Task: estimate the r2SCAN+U result for hulsite (Fe3O2(BO3)).
Answer: bulk modulus 175 GPa